{"formula": "ZrSc2N3", "sg": "Immm, No. 71", "xc": "HSE12s", "unit-cell volume (Z = 2) [Å³]": 136.8}
{"formula": "Os3Mn", "sg": "P63/mmc, No. 194", "xc": "r2SCAN", "unit-cell volume (8 atoms) [Å³]": 108.6, "volume per atom [Å³]": 13.58}
{"formula": "YSc7V7O28(NO4)", "sg": "Fmm2", "xc": "HSE06", "unit-cell volume (192 atoms) [Å³]": 2233}
{"formula": "aluminum", "xc": "EAM (force field)", "unit cell volume (4 atoms) [Å³]": 66.43}